Q: What does DFT (r2SCAN) give for the (010) surface of Cd3ZnO4 in Pmn21 (ending in O over CdZnO)?
A: The surface energy is 0.95 J/m2.

Q: What does r²SCAN+rVV10 give for the (131) surface of ThFe2SiC in Cmcm?
A: The surface energy is 2.37 J/m2.

Task: estimate the DFT (r2SCAN) result for the (221) surface of RhPt3Si8 in Pm-3m, no. 221.
Answer: surface energy 1.10 J/m2

Task: estimate the DFT (PBEsol) result for the (11-20) surface of FePt2Au in R-3m, no. 166 (8.3 Å thin film).
Answer: surface energy 2.04 J/m2

Task: estimate the DFT (r2SCAN) result for the (111) surface of cubic Laves phase ScCo2 (outermost layer a half-occupied layer of Co, subsurface Sc).
Answer: surface energy 2.01 J/m2

Q: What does DFT (r2SCAN) give for the (100) surface of Ca3NTe in Pm-3m, no. 221?
A: The surface energy is 0.30 J/m2.

Task: estimate the r²SCAN+rVV10 result for the (11-1) surface of Cs2SiSe4 in C2/m, no. 12.
Answer: surface energy 0.21 J/m2

Q: What does DFT (r2SCAN) give for the (110) surface of cubic Sr2Si (outermost layer Sr2Si, subsurface Sr2Si)?
A: The surface energy is 0.65 J/m2.

Q: What does r²SCAN+rVV10 give for the (102) surface of Cu2SeCl in I-42d, no. 122?
A: The surface energy is 0.38 J/m2.

Q: What does DFT (r2SCAN) give for the (101) surface of Ba5SrAu5 in C2/m (ending in Ba5SrAu5 over Ba5SrAu5)?
A: The surface energy is 0.38 J/m2.

Task: estimate the r²SCAN+rVV10 result for the (010) surface of Sr4N2Cl5 in Immm, no. 71.
Answer: surface energy 0.45 J/m2

Task: estimate the DFT (r2SCAN) result for the (110) surface of CrB-type YCo in Cmcm, no. 63 (outermost layer Y, subsurface Co).
Answer: surface energy 1.50 J/m2